Simulation summary

Compound	Symmetry	Case	expt.	Functional	Remark	Result
film of SrTiO$_{3}$(110) [Pm$\bar{3}$m] on CeO$_{2}$(110) [Fm$\bar{3}$m]	-	-	-	r²SCAN+rVV10	-	work of separation 1.27 J/m^2; shortest distance across the interface 2.28 Å; interface dipole 1.38 eV
Mg$_{3}$SeS$_{2}$	Cc	-	-	HSE06	-	lattice thermal conductivity along the most conductive direction at room temperature from the Boltzmann transport equation with HSE06 14.24 W/(m·K)
In$_{2}$Zn$_{3}$Se$_{6}$	R3	In$_\text{i}$ center, at the defect's most favorable μ limit	-	r²SCAN+rVV10 with HSE06 band edges	further charges may be stable	charge-state +1 formation energy (E$_{F}$ at the VB maximum) 0.79 eV
Au$_{6}$YCa	C2/m	-	-	r2SCAN	-	theoretical E$_{gap}$ 0.00 eV
C$_{10}$H$_{8}$N$_{6}$Se$_{2}$Zn	Cmce	-	-	r²SCAN+rVV10	-	NN C–H separation 1.08 Å; NN C–N separation 1.18 Å; NN C–Se separation 1.76 Å; NN Zn–N separation 2.02 Å
Sn$_{3}$Bi$_{2}$S$_{8}$	C2/m	-	-	r²SCAN+rVV10	-	energy above the convex hull 114 meV/atom; cohesion energy 3.47 eV/atom; D$_{calc}$ 5.02 g/cm³; formation enthalpy with spin-orbit coupling -0.332 eV/atom
ZnHf	Pm$\bar{3}$m	-	-	vdW-DF2	-	average DOS within approximately ±0.4 eV of the Fermi level 0.455 states/eV per atom
IrSr$_{2}$O$_{3}$	Immm	-	-	r2SCAN	-	luminous transmittance of a 10 nm thick film 78 %; hyperbolic window width 2.35 eV; avg. Im ε$_{inter}$ for λ from 800 to 2500 nm 0.58
Co$_{3}$P$_{2}$	P$\bar{4}$m2	-	-	r2SCAN	-	unscreened free-carrier plasma energy ħω_p 2.85 eV; lowest principal unscreened plasma frequency 2.64 eV; position of the lowest plasmon resonance 22.87 eV; fraction of incident sunlight absorbed by an opaque specimen 47 %; luminous transmittance of a 10 nm thick film 18 %; hyperbolic window width 0.00 eV
ZrHf2TaN4	P2/m	-	-	r2SCAN	-	average volume per atom 11.4 Å3/atom
MoBa$_{3}$O$_{6}$	C2/m	Vac$_\text{O}$ center, 4i position, fractional coordinates 0.3, 0, 0.2	-	r²SCAN with HSE06 band edges	further charges may be stable; The perfect crystal gains by a distortion that a defect or a carrier set off in another calculation, so it is probably unstable at 0 K, and these numbers are for the undistorted form	free-to-bound emission linewidth at room temperature (hole capture in charge state +1) 0.59 eV
Al$_{2}$PdMn	P4/mmm	-	-	WC	-	average DOS within approximately ±0.4 eV of the Fermi level 0.475 states/eV per atom; spin polarisation of the electronic states near the Fermi level -37.05 %; max. atomic spin moment m$_{s}$ 2.179 μ_B
CrTe	P63/mmc	(10-10) surface	-	r2SCAN	-	surface formation energy 0.48 J/m^2
FeBi$_{6}$P$_{2}$O$_{14}$F$_{2}$	C2/c	-	-	r²SCAN+U	-	CBM effective mass 0.57 m_0
In$_{6}$YLa$_{5}$	Immm	(001) facet, film thickness 8.2 Å	-	HSE06	-	workfunction 3.16 eV
Li8Rh4Al3Ga	P-43m	-	-	r2SCAN	-	D$_{calc}$ 4.870 g/cm³; average nearest-neighbour interatomic distance 2.550 Å; a 5.950 Å; average distance from Al to its 8 nearest neighbors 2.582 Å
CrFeSr$_{2}$AsO$_{3}$	P4/nmm	at 300 kelvin	-	r2SCAN	-	median mean free path of heat carriers 38 nm; median v$_{g}$ (heat carriers) 2.7 km s⁻¹; τ$_{median}$ of heat-conducting phonons 12 ps
Pt$_{4}$La$_{3}$Ge$_{4}$	Immm	-	-	r2SCAN	-	unscreened free-carrier plasma energy ħω_p 3.55 eV; lowest principal unscreened plasma frequency 3.10 eV; position of the lowest plasmon resonance 13.02 eV; fraction of incident sunlight absorbed by an opaque specimen 50 %; luminous transmittance of a 10 nm thick film 42 %; hyperbolic window width 0.00 eV
orthorhombic perovskite HfSrO$_{3}$	Pnma	Vac$_\text{Sr}$ center	-	HSE06	-	trap level E$_{t}$ − E$_{v}$ (+/2+) 0.75 eV; trap depth E$_{c}$ − E$_{t}$ (+/2+) 5.10 eV
SrPt2Sn2	P21/m	-	-	r2SCAN	-	average volume of strontium atoms by Bader partitioning 19.1 Å^3; average volume of platinum atoms by Bader partitioning 27.1 Å^3; average volume of tin atoms by Bader partitioning 21.4 Å^3
LiBeAs	P4/nmm	-	density = 3.41 g/cm³ (ZrSiS type, single crystal)	r2SCAN	-	D$_{calc}$ 3.48 g/cm³; formation energy ΔE$_{cp}$ relative to the most competing phases -115 meV/atom; cohesion energy 3.33 eV/atom
Mo$_{2}$WNbSe$_{8}$	Imm2	Vac$_\text{Se}^{0}$ center (site 3 of 4), vs. pure elements, 24 atoms/cell	-	optB88-vdW	doubtful: it includes the strain energy of another functional's geometry	ΔE$_{f}$ 2.99 eV
Zn$_{2}$TbPN$_{4}$	I$\bar{4}$2m	-	-	r2SCAN	-	average Tb Bader charge 2.03 e; average Zn Bader charge 1.07 e; average P Bader charge 3.54 e; average N Bader charge -1.93 e
66.7SiO$_{2}$-12.1Al$_{2}$O$_{3}$-9.1B$_{2}$O$_{3}$-12.1CaO glass (mol%)	-	-	-	r²SCAN with HSE06's shift	a learned potential made the glass	theoretical Tauc gap 7.10 eV; real part of the refractive index at 633 nm 1.541